First-principles data

Pd7Fe5 (C2/m)
functional: DFT (r2SCAN)
magnetic moment per formula unit: 17.81 μB

MnNiPt3 (Cmcm)
functional: DFT (r2SCAN)
magnetic moment per formula unit: 0.00 μB